Computed values

LaMgNO (space group P4/mmm)
functional: RPA@r2SCAN
ΔE<sub>f</sub>: -1.85 eV atom⁻¹

epitaxial SrTi<sub>0.25</sub>Zr<sub>0.75</sub>O<sub>3</sub> on Ge(100), with 0 added O atoms
functional: r2SCAN with dielectric-dependent hybrid r2SCAN band edges
remark: this method failed its lab check
valence band offset (barrier for holes): 3.46 eV
IPE barrier Φ<sub>e</sub>: 1.66 eV

Ti3Zn2Ga2 (space group Cmmm)
functional: DFT-r2SCAN
Néel temperature T<sub>N</sub>: 76 K
mean-field transition temperature T<sub>MF</sub>: 219 K
Curie–Weiss temperature: 173 K
magnon band width: 258 meV
maximum magnon velocity: 16 km s⁻¹
lowest magnon velocity: 2.3 km s⁻¹

Dy<sub>3</sub>InN (space group Pm-3m)
functional: DFT-r2SCAN
one-dimensional rms displacement of Dy atoms at 298 K: 0.076 angstrom
one-dimensional rms displacement of In atoms at 298 K: 0.082 angstrom
one-dimensional rms displacement of N atoms at 298 K: 0.072 angstrom

NiAs-type NbS (space group P63/mmc), -3% biaxial strain in the (10-10) plane
functional: DFT-r2SCAN
length of lattice vector c: 6.429 angstrom
mass per unit volume: 6.841 g/cc
mean nearest-neighbour (NN) spacing: 2.492 angstrom
shortest bond length from Nb to its first coordination sphere: 2.492 angstrom
maximum first-shell Nb–neighbour separation r<sub>max</sub>: 2.501 angstrom
lattice strain perpendicular to the (10-10) planes: 3.267 %
experimental value: unstrained NbS (NiAs type, P63/mmc): a = 3.32, c = 6.46 Å (298 K)

InNp<sub>2</sub>Pt<sub>2</sub> (space group P4/mbm)
functional: DFT (LDA)
remark: not the ground state
density of states N(E) averaged over approximately E<sub>F</sub> ± 0.2 eV: 3.278 states/eV per atom
spin polarisation of the electronic states near the Fermi level: 80.24 %
maximum local spin moment: 3.180 μB

CdP2 (space group I4122), interstitial H, in the growth that favours it most
functional: r2SCAN with HSE06 band edges
remark: further charges may be stable
E<sub>form</sub> at the VBM (q = +1): 0.50 eV
E<sub>form</sub> at the VBM (q = -1): 3.19 eV

AgNi<sub>5</sub> (space group P4/mmm)
functional: DFT (LDA)
density of states N(E) averaged over approximately E<sub>F</sub> ± 0.2 eV: 1.577 states/eV per atom
spin polarisation of the electronic states near the Fermi level: -75.30 %
maximum local spin moment: 0.612 μB

C<sub>17</sub>H<sub>13</sub>FN<sub>2</sub>OS (space group P-1)
functional: r2SCAN+rVV10
magnitude of the S quadrupole coupling constant: 33.2 MHz
frequency of the uppermost S NQR line: 18.2 MHz
electric field gradient V<sub>zz</sub> at F: 27.3 ×10²¹ V/m²
EFG asymmetry parameter η at the F site: 0.17

C14 Mg<sub>2</sub>Y
functional: DFT-r2SCAN
net spin moment: 0.00 Bohr magnetons per atom

BaIn<sub>4</sub>LaPd<sub>2</sub> (space group Amm2)
functional: DFT-r2SCAN
Pd 4d orbital occupancy per atom: 9.3
occupied Pd 4d band center relative to the Fermi level: -3.28 eV
In 5s orbital occupancy per atom: 1.2
occupied In 5s band center relative to the Fermi level: -5.68 eV
In 5p orbital occupancy per atom: 2.2
occupied In 5p band center relative to the Fermi level: -2.58 eV

RbVF<sub>4</sub>·2H<sub>2</sub>O (space group C2/c), (10-1) slab, top layer H, then FHO
functional: r2SCAN+U
energy of filled surface states above the top of the valence band: 0.15 eV
average surface stress (f<sub>xx</sub> + f<sub>yy</sub>)/2 (positive in tension): 0.3 N/m